crystal & space group & method & remark & result \\
\hline
SnV$_4$C$_2$As & P$\bar{6}$m2, no. 187 & r2SCAN meta-GGA & - & unit-cell volume 101.1 Å³; number of atoms in the cell 8 \\
La$_4$As$_3$ & I$\bar{4}$3d, no. 220 & r2SCAN meta-GGA & - & cell volume V 785.1 Å³; number of formula units Z 4 \\
PdAg$_2$CaF$_6$ & C2/m, no. 12 & r2SCAN meta-GGA & - & volume of the unit cell (20 atoms) 292.0 Å³ \\
SbO$_5$As & P2$_1$2$_1$2$_1$, no. 19 & r2SCAN+D4 & - & cell volume (Z = 4) 393.4 Å³; volume per atom 14.05 Å³ \\
B$_6$Al$_2$P$_7$As & P3m1, no. 156 & r2SCAN meta-GGA & - & cell volume V (Z = 1) 220.9 Å³ \\
CuGdO$_3$ & Pnma, no. 62 & DFT (PBEsol) & - & unit cell volume (20 atoms) 228.0 Å³; volume per atom 11.40 Å³ \\
Ir$_5$Ti & F$\bar{4}$3m, no. 216 & r2SCAN meta-GGA & - & unit cell volume (24 atoms) 371.0 Å³; volume per atom 15.46 Å³ \\
FeMn$_2$Ca$_3$Ge$_3$ & Cmme, no. 67 & r2SCAN meta-GGA & - & cell volume (36 atoms) 756.7 Å³; volume per atom 21.02 Å³ \\
Cd$_4$As$_2$I$_3$ & Pa$\bar{3}$, no. 205 & RPBE & - & conventional cell volume 2502 Å³; number of atoms in the cell 72 \\
CuTl$_2$I$_2$Cl$_2$ & I4/mmm, no. 139 & r2SCAN+rVV10 & - & unit cell volume (Z = 2) 409.9 Å³ \\
B$_4$N$_3$P & R$\bar{3}$m, no. 166 & r2SCAN+D3(BJ) & - & unit-cell volume (hexagonal axes, 48 atoms) 532.2 Å³ \\
AlGaInScSe$_6$ & R3, no. 146 & r2SCAN meta-GGA & - & cell volume (hexagonal axes) 733.1 Å³; number of formula units Z 3 \\
MgMn2(PO4)2F2 & P-1 & r2SCAN+U & - & unit cell volume 175.1 Å³; number of formula units Z 1 \\
Al$_3$FeY$_3$Si$_2$ & P$\bar{6}$2m, no. 189 & r2SCAN meta-GGA & - & unit cell volume (Z = 1) 172.0 Å³ \\
SrBaZr2O6 & Fm-3m & DFT (PBE) & - & conventional cell volume 593.7 Å³; number of formula units Z 4 \\
Ru$_2$Ba$_2$Ge$_2$C & C2/m, no. 12 & r2SCAN meta-GGA & - & conventional cell volume 322.4 Å³; number of atoms in the cell 14; volume per atom 23.03 Å³ \\
RhCu$_2$Br$_6$ & C2/m, no. 12 & r2SCAN+rVV10 & - & unit-cell volume 429.1 Å³; number of atoms in the cell 18 \\
TlCoFe2Cl8 & P-1 & r2SCAN+U+rVV10 & - & conventional cell volume 307.2 Å³; number of formula units Z 1; volume per atom 25.60 Å³ \\
cubic TiSrO$_3$ & - & rigid-ion Morse (force field) & - & volume of the unit cell (Z = 1) 60.36 Å³ \\
HfTa$_2$Si$_6$ & C222, no. 21 & PET-OMat-S (machine-learned potential) & - & volume of the conventional unit cell 273.3 Å³; number of formula units Z 2; volume per atom 15.19 Å³ \\
AlC & P6$_3$/mmc, no. 194 & rev-vdW-DF2 & - & unit cell volume 46.29 Å³; number of atoms in the cell 4 \\
AgPN$_2$ & I$\bar{4}$2d, no. 122 & vdW-DF3-opt1 & - & cell volume V (Z = 4) 175.9 Å³ \\
In$_5$KS$_8$ & C2/m, no. 12 & r2SCAN meta-GGA & - & conventional cell volume (Z = 2) 670.9 Å³; volume per atom 23.96 Å³ \\
211 MAX phase AlNb$_2$C & - & PBE0 & - & cell volume V (Z = 2) 115.8 Å³ \\
Al$_2$Ga$_2$SbBi$_3$ & Pm, no. 6 & MACE-MPA-0 (machine-learned potential) & doubtful: it relaxed to a cell whose proportions differ from the given one's by over 8% & cell volume 246.8 Å³; number of atoms in the cell 8 \\
YScAs2O8 & I-4m2 & DFT (PBEsol) & - & cell volume 294.9 Å³; number of atoms in the cell 24 \\
ordered SrSe$_{0.8}$Te$_{0.2}$ & I4/m, no. 87 & PET-OMat-S+D3(BJ) (machine-learned potential) & - & unit-cell volume 627.0 Å³; number of atoms in the cell 20; volume per atom 31.35 Å³ \\
AlAsO$_3$ & Pnma, no. 62 & r2SCAN+rVV10 & - & unit cell volume (20 atoms) 195.6 Å³ \\
spinel-type MoLi$_2$O$_4$ & - & vdW-DF-C09 & - & cell volume 597.1 Å³; number of formula units Z 8 \\
K3TaSe4 & Pnma & r2SCAN+rVV10 & - & conventional cell volume 1020 Å³; number of atoms in the cell 32 \\
AlNaS$_2$ & R$\bar{3}$m, no. 166 & DFT (PBEsol) & - & unit cell volume (hexagonal axes) 212.7 Å³; number of atoms in the cell 12 \\
Y$_2$ScN$_3$ & Immm, no. 71 & PET-OMat-S (machine-learned potential) & - & unit cell volume 164.3 Å³; number of atoms in the cell 12 \\